r2SCAN+rVV10 predicts that monoclinic GdAg₁₂Cd₁₁Ga₁₂AsTe₃₅ in Cm has a volume of the unit cell (Z = 2) of 4555 Å³.